Computed values

Within r2SCAN+rVV10 with HSE06 band edges, S on Cd's site in Cd4Se3S [Pmn21] (site 2a at 0 0.83 0.48, in the growth that favours it most) (remark: further charges may be stable) is found to have a formation energy with the Fermi level at midgap of 2.15 eV.

Within DFT (r2SCAN), Fe7Ni [R-3m] is found to have a volumetric mass density of 8.032 g/cc, a mean nearest-neighbour distance of 2.465 Å, a lattice constant a of 4.039 Å, a cell parameter along the c axis of 19.74 Å and an average distance from the Ni site to its 8 nearest neighbors of 2.471 Å.

Within BLYP, Sr2CaAg3 [P4/mmm, #123] is found to have a ΔE_f of -0.45 eV/atom.

Within DFT (r2SCAN), PbBiO(PO4) [P-1] is found to have an electron polaron coupling constant α of 3.17, a polaron binding energy for electrons of 153 meV, an electron polaron mass of 1.6 mₑ, a hole–LO-phonon Fröhlich coupling α_h of 5.90 and an averaged LO-phonon energy E_LO of 46 meV.

Within DFT (r2SCAN), Pd9CuAu2 [P4/mmm] is found to have a hydrostatic bulk modulus of 176 GPa.

Within hybrid DFT (HSE06), Er2MoO6 [C2/c, #15] (remark: 4f levels left out) is found to have a computed smallest direct gap of 3.31 eV.

Within DFT (r2SCAN), Ni5Cu2Zn5 [C2/m, #12] is found to have a reflectance at 450 nm of 50 %, a reflectance at 550 nm of 54 %, a reflectance at 633 nm of 60 % and a reflectance at 650 nm of 61 %.

K3Ba3Fe8Co4As12 [Cmmm, #65] (double counting: fixed, bands: r2scan, kelvin: 600) was studied in r2SCAN+DMFT at 600 K with a fixed double counting, where its share of the density of states projected onto magnetic ions at the poorer gap edge in dynamical mean-field theory (0 if there is no gap or a wide band sets it) equals 0.00 %.

Within r2SCAN + spin-orbit coupling, holes in the valence band of La2MgZnS5 [Cmc21, #36] is found to have a S at carrier concentration 1e+18 cm⁻³ and T = 300 K of 484 μV/K, a S at carrier concentration 1e+19 cm⁻³ and T = 300 K of 291 μV/K, a S at carrier concentration 1e+20 cm⁻³ and T = 300 K of 143 μV/K and a S at carrier concentration 1e+21 cm⁻³ and T = 300 K of 51 μV/K.

a-AlO0.75N0.5 was studied in r2SCAN+rVV10 (remark: a learned potential made the glass; this method failed its lab check; its conductivities tend to be low), where its Allen–Feldman (AF) thermal conductivity at T = 300 K equals 1.57 W/m-K and its thermal diffusivity D at T = 300 K equals 0.656 mm²/s.

Within SevenNet-0 (machine-learned potential), Sc2CdIn [Fm-3m, #225] is found to have a lowest ω_opt(Γ) (< 0 if imaginary) of 75.88 cm^-1.

indium selenobromide (InSeBr) [C2/m, #12] was studied in r2SCAN+rVV10, where its computed smallest direct gap equals 1.76 eV.

Within r2SCAN with HSE06 band edges, the Cr_{In} defect in Bi2In4S9 [P-3c1, #165] (site 4d at 1/3 2/3 0.02) (remark: further charges may be stable) is found to have an ε(0/-) − E_v of 1.76 eV and an E_c − ε(0/-) of 0.19 eV.

Within r2SCAN+rVV10, Y4SbTe2S [P2/m, #10] is found to have a ΔE_f of -1.70 eV/atom.

Li3Lu3Zn2Ag [P-62m, #189] was studied in hybrid DFT (HSE06), where its electronic density of states near the Fermi level (within about 0.4 eV) equals 0.614 states/eV per atom, its Γ-point frequency of the computational cell's topmost phonon branch equals 394.3 cm^-1 and its ΔE_mix vs. P-62m LiLuZn and P-62m LiLuAg equals -2.763 meV per atom.

Within r2SCAN+U+rVV10, RbMnInCl4 [P21/m] is found to have an effective mass of holes at 9° to the a-axis of 1.0 mₑ, a hole effective mass at 9° from the c* axis of 5.1 mₑ and a hole eff. mass (b direction) of 6.1 mₑ.